Simulation summary

Pd₃TiSr₂As₄ (P4̄m2, tetragonal) | r2SCAN | energy above the ground-state hull: 57 meV per atom | cohesion energy: 4.12 eV atom⁻¹ | DOS(EF): 0.35 per eV per atom | Sommerfeld parameter γ from the bare DOS at EF: 8.3 mJ/(mol K²) | crystallographic density Dx: 6.91 g cm⁻³
Ni₂TiP₂ (P3̄m1, trigonal) | r2SCAN | energy above the ground-state hull: 15 meV per atom | cohesion energy: 5.02 eV atom⁻¹ | DOS(EF): 0.55 per eV per atom | Sommerfeld parameter γ from the bare DOS at EF: 6.55 mJ/(mol K²) | crystallographic density Dx: 5.70 g cm⁻³